compound  space group  case  theory  result  measured
SnCd$_2$STe$_2$  Imm2, #44  -  PBEsol  density of states within about 0.2 eV of the Fermi level 0.208 states/eV per atom  -
CdMnS2  Cm  +0.5% biaxial strain in the (100) plane  HSE06  calculated band gap 2.7 eV  unstrained Mn0.5Cd0.5S (alloy): optical gap = 2.24 eV (powder, direct-gap plot, (αhν)^2, diffuse reflectance Tauc plot)